DFT results

r2SCAN gives intermetallic CaMnIn5 (P4/mmm, #123) an ε_2^inter(0.5 eV) of 70, an ε_2^inter(0.75 eV) of 52, an ε_2^inter(1 eV) of 55, an ε_2^inter(1.25 eV) of 37, an ε_2^inter(1.5 eV) of 32 and an ε_2^inter(2 eV) of 26.